DFT results

| Compound | Space group | Method | Remark | Result |
|---|---|---|---|---|
| Li6YLuP4 | C2/m | r²SCAN | - | unit cell volume (Z = 2) 378.5 Å³; volume per atom 15.77 Å³ |
| bcc In | - | r2SCAN+D4 | - | unit cell volume (2 atoms) 52.45 Å³ |
| ZrTa3O6 | R-3 | GGA-PBEsol | - | cell volume V (hexagonal axes) 827.8 Å³; number of atoms in the cell 60; volume per atom 13.80 Å³ |
| tetragonal ordered Zn0.5Cd0.5S | P-4m2 | Stillinger-Weber (force field) | - | unit cell volume (4 atoms) 88.63 Å³; volume per atom 22.16 Å³ |
| AuCl | P63/mmc | GGA-PBEsol | doubtful: it relaxed to a cell whose proportions differ from the given one's by over 8% | volume of the unit cell (4 atoms) 102.9 Å³ |
| AlBN2 | P3m1 | rev-vdW-DF2 | - | volume of the unit cell (Z = 3) 98.23 Å³ |
| monoclinic Ga2 O4 Sr1 | P21 | r2SCAN+D3(BJ) | - | volume of the conventional unit cell 399.4 Å³; number of formula units Z 4; volume per atom 14.27 Å³ |
| tetragonal Cd3 Mg1 O4 | P-4m2 | PET-OMAD-S (machine-learned potential) | - | cell volume V 120.1 Å³; number of formula units Z 1 |